| Compound | Space group | Theory | Result |
|---|---|---|---|
| Bi2RuFeO6 | P4/mmm, No. 123 | LDA | net magnetic moment μ 0.52 μ_B/atom |
| Ta4Cr | I4/m, No. 87 | HSE06 | lowest optical-branch frequency at the BZ center (negative for an imaginary mode) 106.2 cm-1 |